Q: What does r2SCAN+rVV10 with HSE06 band edges give for Fd-3m Ge(111)/P2<sub>1</sub>/c GeS<sub>2</sub>(001)?
A: The barrier height for holes going from Ge to GeS<sub>2</sub> is 2.34 eV and the barrier height for electrons going from GeS<sub>2</sub> to Ge is -0.447 eV.